First-principles data

crystal & space group & functional & result \\
\hline
Zr2Au3Al2 & C2/m & DFT (r2SCAN) & DOS at EF with SOC 0.37 per eV per atom \\
La8As3P4 & C2/m & r2SCAN+rVV10 & shortest La–P bond length 2.95 angstrom; shortest La–As bond length 3.03 angstrom \\
Hf3Ga4 & Cmcm & DFT (r2SCAN) & partial DOS of Hf 5d states at EF per eV and Hf atom 0.74; partial DOS of Ga 4s states at EF per eV and Ga atom 0.017; partial DOS of Ga 4p states at EF per eV and Ga atom 0.15 \\
EuHgPb & P63mc & hybrid DFT (HSE06) & theoretical electronic band gap 0.00 eV \\